compound; space group; system; method; electronic density of states near the Fermi level (within about 0.2 eV) [states/eV per atom]; direction-averaged Drude plasma frequency [eV]; ρ × λ (directional average) [10⁻¹⁶ Ω m²]; E(ε) − E(0) [meV per atom]; σ_shear [GPa]
hcp hafnium; P6₃/mmc, no. 194; shear strain of +3% between the [0001] and [11-20] directions; r2SCAN; 0.682; 4.248; 14.08; 3.730; 1.806